DFT results

1. MgGa₂/O-terminated diamond(111) stack: r2SCAN with HSE06 band edges (remark: this method failed its lab check) n-type barrier height 4.08 eV, p-type barrier height 1.22 eV